First-principles data

With HSE06, on the structure from r2SCAN, of the electrons alone, at long wavelengths, we obtain for Ba3MgGeN4 (Pnna) a Δn (HSE06) of 0.034 and a refractive index n (HSE06) of 2.377.